Computed values

We ran HSE06+BSE on scandium aluminum chloride (ScAlCl<sub>6</sub>) (#5) and found that its binding energy of the first direct exciton is 1.504 eV, its E<sub>X</sub> (lowest bright state) is 3.996 eV and its refractive index at λ = 589 nm from the Bethe–Salpeter equation is 1.964.
We ran r2SCAN+rVV10 on barium zinc phosphide (Ba<sub>2</sub>ZnP<sub>2</sub>) (#36) and found that its hole effective mass along the a axis is 0.20 mₑ, its hole eff. mass (b direction) is 0.91 mₑ and its hole effective mass along [001] is 1.1 mₑ.
When Ti3Pd4Sb4 (I-42m) is calculated with r2SCAN shifted to the HSE06 gap, the refractive index in the long-wavelength limit is 4.34, the electronic dielectric constant is 18.8, the n at 589 nm is 4.95, the double refraction at long wavelengths is 0.031, the birefringence at a wavelength of 589 nm is 0.038 and the direct absorption onset at α = 1 μm⁻¹ is 1.34 eV.
We ran r2SCAN with HSE06's shift on a-Si<sub>0.91</sub>B<sub>0.09</sub>O<sub>1.06</sub>N<sub>0.596</sub> (remark: a learned potential made the glass) and found that its calculated Tauc optical gap is 5.305 eV and its refractive index n at λ = 633 nm is 1.640.
We ran r2SCAN on F5 H1 K6 (#12) and found that its E above hull is 2 meV/atom, its cohesive energy is 3.47 eV atom⁻¹ and its ρ is 2.38 g/cm^3.
When an isolated P impurity in hexagonal Pd<sub>2</sub>Ge is calculated with r2SCAN (remark: it replaces Ge), the enthalpy of dissolution per solute atom at saturation is -0.18 eV and the volume change is -3.5 Å³ per solute atom.
We ran HSE06 on RaFeF6 (C2/m) and found that its calculated minimum direct energy gap is 2.03 eV and its calculated band gap with SOC is 1.92 eV.
We ran r2SCAN on Y2Zn6In (P-3m1) and found that its elastic stiffness C11 is 105 GPa, its elastic stiffness C12 is 62.3 GPa, its elastic stiffness C13 is 67.3 GPa, its elastic stiffness C33 is 112 GPa, its elastic stiffness C44 is 35.3 GPa and its elastic stiffness C14 is 21.4 GPa.
We ran HSE06 on Ge1 Mn2 O4 (#62) and found that its net magnetic moment μ is 0.00 μB/atom.
We ran r2SCAN on C2 Ca1 O6 Pd1 (#148) and found that its average spin moment per Pd atom including induced moments is 2 μ_B.
When Cu1 H4 Mg1 O4 (#2) is calculated with r2SCAN+U+rVV10, the G is 38 GPa and the Young's modulus (Y) is 94 GPa.
When scandium sulfide (Sc<sub>6</sub>S<sub>5</sub>) (#12) is calculated with r2SCAN, the E<sub>form</sub> is -1.93 eV atom⁻¹.
When potassium rhodium protactinium sulfide (KRhPaS<sub>3</sub>) (#63) is calculated with r2SCAN, the density of states at the Fermi level with spin-orbit coupling is 0.16 per eV per atom.
We ran Boltzmann equation in r2SCAN+rVV10 on calcium cadmium sulfide (CaCd<sub>2</sub>S<sub>3</sub>) (#44) and found that its ratio of coherence conductivity κ<sub>c</sub> to total lattice thermal conductivity κ<sub>L</sub> at 300 K (BTE with the r2SCAN functional) is 2.67 %, its κ<sub>L</sub>,max/κ<sub>L</sub>,min at 300 K (r2SCAN, BTE) is 1.91, its κ<sub>lat</sub> along the lowest-conductivity axis (T = 300 K, BTE, r²SCAN) is 3.02 W/(m·K), its r2SCAN Boltzmann-equation mean phonon linewidth relative to frequency at 300 K is 1.47 % and its average κ<sub>L</sub> at 300 K (BTE, r2SCAN) is 4.04 W/(m·K).
When strontium lead sulfide (SrPb<sub>2</sub>S<sub>3</sub>) (#71) is calculated with r2SCAN+rVV10, the average QTAIM atomic volume of Sr is 18.7 Å^3, the average QTAIM atomic volume of Pb is 24.7 Å^3 and the average QTAIM atomic volume of S is 30.6 Å^3.
We ran r2SCAN on Sc2CrIr5B2 (P4/mbm) and found that its cell volume per atom is 13.4 Å3/atom.
We ran HSE06 on Li4MnV3(PO4)4 (Pm) and found that its highest Mn on-site moment magnitude within atom-centered spheres is 4.25 μ_B and its highest V on-site moment magnitude within atom-centered spheres is 2.30 μ_B.
We ran HISS on Zn2GaAl (C2/m) and found that its lowest zone-center optical phonon frequency (negative if imaginary) is 69.93 cm⁻¹.
Experimentally, unstrained MnCo2Sn (Fm-3m) has a saturation moment per atom of 1.27 μB. We ran HSE06 on full-Heusler MnCo<sub>2</sub>Sn (+1% uniaxial strain along [110]) and found that its net magnetic moment μ is 1.53 μB/atom.
When PtPd7 (Cmmm) (-1.5% uniaxial strain along [001]) is calculated with EAM (force field), the cell volume per atom is 14.6 Å3/atom.
When TiPtTe4 (P-3m1) is calculated with r2SCAN+rVV10, the DOS within ~0.2 eV of E<sub>F</sub> is 0.409 states/eV per atom.
When an erbium vacancy in cesium erbium zinc selenide (CsErZnSe<sub>3</sub>) (#63) is calculated with r2SCAN+rVV10 with HSE06 band edges (remark: further charges may be stable; 4f levels left out), the (-/+) defect level above the top of the valence band is 0.72 eV, the (-/+) defect level below the bottom of the conduction band is 2.33 eV, the (3-/2-) defect level above the top of the valence band is 1.62 eV and the (3-/2-) defect level below the bottom of the conduction band is 1.43 eV.
We ran r2SCAN on the (101) surface of Bi2Cu2O2TeS (P4mm) (ending in S over Cu, from the bulk band edges) and found that its conduction band minimum below the vacuum level is 4.57 eV.
We ran r2SCAN+U+rVV10 on CrBr<sub>2</sub>·2H<sub>2</sub>O (#12) and found that its O quadrupolar coupling magnitude is 10.1 MHz, its highest O NQR frequency is 2.87 MHz, its principal component of the electric field gradient at the hydrogen site is 3.66 ×10²¹ V/m², its (V<sub>xx</sub> − V<sub>yy</sub>)/V<sub>zz</sub> at the H site is 0.15, its H quadrupolar coupling magnitude is 0.253 MHz and its highest H NQR frequency is 0.199 MHz.